compound	symmetry	method	result
CsRb2KV2O7	C2/m	r2SCAN shifted to the HSE06 gap	refractive index at 589 nm (at 43° from c) 1.73; refractive index at 589 nm (along b) 1.82; refractive index at 589 nm (at 30° from a) 1.83
Cu3NiBr8	C2/m	r2SCAN+U+rVV10 shifted to the HSE06 gap	refractive index at 589 nm (nearly perpendicular to the bc plane) 2.26; refractive index at 589 nm (at 5° from c) 3.12; refractive index at 589 nm (at 3° from b) 3.92